Simulation summary

When AuPd2In (I4/mmm) is calculated with r2SCAN+D3(BJ)-ATM, the volume of the unit cell (Z = 2) is 132.0 Å³.

When Sb3Ga2N4As (R3m) is calculated with WC (remark: doubtful: it relaxed to a cell whose proportions differ from the given one's by over 8%), the volume of the unit cell (hexagonal axes, Z = 3) is 545.6 Å³.

When Cu2SiTe2S (Cm) is calculated with BEEF-vdW, the volume of the unit cell is 287.9 Å³ and the number of formula units Z is 2.

When ordered HgTe0.25Se0.75 (P-43m) is calculated with PET-MAD-S 1.6+D3(BJ) (machine-learned potential), the volume of the unit cell is 245.0 Å³ and the number of atoms in the cell is 8.

We ran DFT (r2SCAN) on VMnRh4Ga2 (P4/mmm) and found that its volume of the unit cell (Z = 1) is 109.4 Å³.

We ran revPBE on ordered Hf0.5Zr0.5O2 (P-4m2) and found that its volume of the unit cell is 69.68 Å³ and its number of atoms in the cell is 6.

We ran DFT (r2SCAN) on ZrRh (Pm-3m) and found that its volume of the unit cell (Z = 1) is 35.37 Å³.

When the chromium cobalt sulfide CrCo3S4 (P-43m) is calculated with DFT-PBEsol, the volume of the unit cell is 127.9 Å³ and the number of atoms in the cell is 8.

When intermetallic Ta2Pd9Al (P4/mmm) is calculated with DFT (r2SCAN), the volume of the unit cell (Z = 1) is 180.0 Å³ and the volume per atom is 15.00 Å³.

When the potassium magnesium antimonide KMgSb (P4/nmm) is calculated with MACE-MPA-0 (machine-learned potential), the volume of the unit cell is 195.5 Å³ and the number of atoms in the cell is 6.

We ran DFT-PBEsol on K2ZrPoO6 (Fm-3m) and found that its volume of the unit cell (40 atoms) is 557.9 Å³.

When Bi2TaPO8 (P2/c) is calculated with DFT (r2SCAN), the volume of the unit cell (24 atoms) is 344.6 Å³.

When Mn3Pd4 (I4/mmm) is calculated with DFT (r2SCAN), the volume of the unit cell (Z = 2) is 206.9 Å³.

We ran DFT (r2SCAN) on the barium copper sulfide BaCu2S2 (P21/c) and found that its volume of the unit cell is 425.8 Å³ and its number of atoms in the cell is 20.

When the potassium sodium gold arsenide KNa2Au3As2 (R-3m) is calculated with N12-SX, the volume of the unit cell (hexagonal axes, 24 atoms) is 585.9 Å³ and the volume per atom is 24.41 Å³.

We ran HSE06+D3(BJ) on C10H6As4Se4 (Fmmm) and found that its volume of the unit cell is 1588 Å³, its number of atoms in the cell is 96 and its volume per atom is 16.55 Å³.

We ran DFT (LDA) on Mg3S2Se (R3m) and found that its volume of the unit cell (hexagonal axes) is 414.9 Å³ and its number of atoms in the cell is 18.

When Ba4Fe3ZrO12 (P4/mmm) is calculated with DFT (r2SCAN), the volume of the unit cell is 258.6 Å³ and the number of formula units Z is 1.

When potassium pentavanadate (K3V5O14) (P31m) is calculated with r2SCAN+rVV10, the volume of the unit cell is 315.3 Å³ and the number of formula units Z is 1.

When Rb2MgCdF6 (P4/mmm) is calculated with DFT (r2SCAN), the volume of the unit cell is 152.2 Å³ and the number of atoms in the cell is 10.

We ran DFT (r2SCAN) on intermetallic CdPd5Zn2 (I4/mmm) and found that its volume of the unit cell (16 atoms) is 241.8 Å³ and its volume per atom is 15.11 Å³.

When RuIrF6 (P312) is calculated with DFT (r2SCAN), the volume of the unit cell (8 atoms) is 94.56 Å³.

We ran r2SCAN+rVV10 on Cs3Hf12N16 (R32) and found that its volume of the unit cell (hexagonal axes) is 1367 Å³ and its number of formula units Z is 3.

When intermetallic TiMoNi2Al4 (Pmm2) is calculated with EAM (force field) (remark: doubtful: it relaxed to a cell whose proportions differ from the given one's by over 8%), the volume of the unit cell is 127.4 Å³ and the number of atoms in the cell is 8.